When Sc4AsTeSe2 in P2/m is calculated with DFT-r2SCAN, the ρλ along the worst axis is 29.9 ×10⁻¹⁶ Ω m². We ran HSE06+SOC on tetragonal La5GaSe8 in I-4 and found that its intrinsic S at T = 900 K (DOS scattering model) is -382 uV/K.